Simulation summary

compound & symmetry & system & functional & peak relaxation-time-normalized power factor at 300 K [×10¹⁰ W/(m K² s)] & peak relaxation-time-normalized power factor at 600 K [×10¹⁰ W/(m K² s)] & peak relaxation-time-normalized power factor at 900 K [×10¹⁰ W/(m K² s)] \\
\hline
ReTe2 & P-1, #2 & free holes & HSE06 with spin–orbit coupling & 10 & 20 & 28 \\